DFT results

Calculations on RbIn2TiI6 in P1 with r2SCAN+U+rVV10 yield an absolute local spin moment on Ti including SOC of 0.99 μ_B and a total spin magnetic moment with spin-orbit coupling of 1.01 μB per formula unit.

With r2SCAN, we obtain for KAgPu2S4 in Cmcm, No. 63 an absolute local spin moment on Pu including SOC of 4.57 μ_B.

With r2SCAN+U+rVV10, we obtain for AgCrI4 in C2/m, No. 12 an absolute local spin moment on Cr including SOC of 3.31 μ_B and a total spin magnetic moment with spin-orbit coupling of 3.05 μB per formula unit.

With r2SCAN+rVV10, we obtain for Co2RuTa4Se12 in C2/m an absolute local spin moment on Ru including SOC of 0.88 μ_B and a total spin magnetic moment with spin-orbit coupling of 1.17 μB per formula unit.

Calculations on Ra2MnMoO6 in Fm-3m, No. 225 with r2SCAN+U yield an absolute local spin moment on Mn including SOC of 4.27 μ_B.

With r2SCAN, we obtain for BaCuAmS3 in Cmcm, No. 63 an absolute local spin moment on Am including SOC of 5.67 μ_B and a total spin magnetic moment with spin-orbit coupling of 5.85 μB per formula unit.

With r2SCAN, we obtain for V2CoPt8 in C2/m, No. 12 an absolute local spin moment on V including SOC of 1.07 μ_B, an absolute local spin moment on Co including SOC of 2.20 μ_B and a total spin magnetic moment with spin-orbit coupling of 0.44 μB per formula unit.

Calculations on RaGdB12 in P4/mmm with r2SCAN yield an absolute local spin moment on Gd including SOC of 6.98 μ_B.

Calculations on MnFeSb in Pnma, No. 62 with r2SCAN yield an absolute local spin moment on Fe including SOC of 2.56 μ_B and a total spin magnetic moment with spin-orbit coupling of 4.01 μB per formula unit.

With r2SCAN+U, we obtain for NiFeTa4O12 in Cmmm, No. 65 an absolute local spin moment on Ni including SOC of 1.72 μ_B and an absolute local spin moment on Fe including SOC of 3.47 μ_B.

Calculations on LiCoUS3 in P21/m, No. 11 with r2SCAN yield an absolute local spin moment on Co including SOC of 1.94 μ_B and an absolute local spin moment on U including SOC of 1.83 μ_B.

With r2SCAN+rVV10, we obtain for Ce2AsI2 in P-3m1, No. 164 an absolute local spin moment on Ce including SOC of 1.02 μ_B and a total spin magnetic moment with spin-orbit coupling of 2.18 μB per formula unit.

With r2SCAN+rVV10, we obtain for K2AcPuS4 in P2/m, No. 10 an absolute local spin moment on Pu including SOC of 4.58 μ_B and a total spin magnetic moment with spin-orbit coupling of 4.85 μB per formula unit.

With r2SCAN+U, we obtain for Ba2UMoO6 in Fm-3m, No. 225 an absolute local spin moment on U including SOC of 0.84 μ_B and an absolute local spin moment on Mo including SOC of 1.68 μ_B.

Calculations on Ru2Sb3Te in Pm, No. 6 with r2SCAN yield an absolute local spin moment on Ru including SOC of 0.41 μ_B.

Calculations on Zr3FeIr2ZnAl2 in Amm2 with r2SCAN yield an absolute local spin moment on Zr including SOC of 0.11 μ_B and an absolute local spin moment on Fe including SOC of 2.31 μ_B.